Simulation summary

- GeSi35C36 (P3m1): r2SCAN meta-GGA calculated bandgap 1.80 eV
- Er2HfS5 (Pbam): HSE06 hybrid DFT (remark: 4f levels left out) calculated bandgap 1.10 eV